First-principles data

According to RPA, on RPBE's structures, orthorhombic Ti2ZnN (010) [Cmcm] has a ΔE_ads of CO at the RPA level of -1.06 eV.